[r2SCAN] Fe2Au3Ge in P63/mmc: volume of the conventional unit cell = 204.4 Å³, number of formula units Z = 2, volume per atom = 17.04 Å³